Compound & Space group & Method & Result \\
\hline
ordered Hf1.25Zr0.75S & Cm & HSE12s & unit cell volume 469.7 Å³; number of atoms in the cell 24 \\
CuAu-I ordered In0.5Ga0.5As & P-4m2 & DFT-PBE & volume of the unit cell (4 atoms) 106.6 Å³; volume per atom 26.66 Å³ \\
GaAl2BN4 & I-4 & r2SCAN+D3(BJ)-ATM & volume of the unit cell (Z = 2) 149.0 Å³ \\
NaMn(CO3)2 & P-1 & r2SCAN+U & cell volume (10 atoms) 104.3 Å³ \\
MgGeO3 & C2/m & DFT-PBE & unit cell volume 210.0 Å³; number of atoms in the cell 20 \\
MnRuCoAl & F-43m & DFT-r2SCAN & cell volume (16 atoms) 197.5 Å³; volume per atom 12.34 Å³ \\
RbLiCdSe2 & I-4m2 & DFT-r2SCAN & conventional cell volume 271.3 Å³; number of formula units Z 2; volume per atom 27.13 Å³ \\
Ba2ScTaO6 & P4/mmm & DFT-PBE & volume of the unit cell (10 atoms) 143.4 Å³ \\